DFT results

formula & space group & case & functional & remark & result & observed \\
\hline
ordered ScAs0.75P0.25 & #221 & - & DFT-PBEsol & - & lowest q = 0 optical phonon frequency ν_opt (minus sign if imaginary) 110.2 1/cm & - \\
CuAgCdGeS2Te2 & #5 & - & DFT-r2SCAN & - & lowest q = 0 optical phonon frequency ν_opt (minus sign if imaginary) 29.11 1/cm & - \\
CsAcS2 & #194 & - & DFT-r2SCAN & - & lowest q = 0 optical phonon frequency ν_opt (minus sign if imaginary) 28.66 1/cm; average high-frequency dielectric constant 4.127; directionally averaged long-wavelength refractive index 2.031; ne − no -0.128 & - \\
ordered Hg0.25Zn0.75Se0.25Te0.75 & #25 & +1.12% [100]/[010] shear strain & Stillinger-Weber (force field) & - & lowest q = 0 optical phonon frequency ν_opt (minus sign if imaginary) 46.61 1/cm & - \\
strontium orthosilicate & #139 & - & AM05 & - & lowest q = 0 optical phonon frequency ν_opt (minus sign if imaginary) 144.0 1/cm; average high-frequency dielectric constant 3.816; directionally averaged long-wavelength refractive index 1.953; ne − no -0.015 & Sr2SiO4 (phase not stated): refractive index = 1.756 (at 589 nm, greatest principal value) \\
full-Heusler TaFe2Al & Fm-3m & - & DFT-PBEsol & - & lowest q = 0 optical phonon frequency ν_opt (minus sign if imaginary) 215.5 1/cm; orientation-averaged phonon thermal conductivity at 300 K 30.43 W/(m·K); average lattice thermal conductivity of the isotopically pure crystal at 300 K 30.75 W/(m·K) & - \\
CoNiGa2 & P4/mmm & - & DFT-PBEsol & - & lowest q = 0 optical phonon frequency ν_opt (minus sign if imaginary) 99.67 1/cm & - \\
CsSnGaF6 & P1 & - & DFT-r2SCAN & doubtful: this method may have relaxed the cell to another structure than the given one & lowest q = 0 optical phonon frequency ν_opt (minus sign if imaginary) 27.48 1/cm & - \\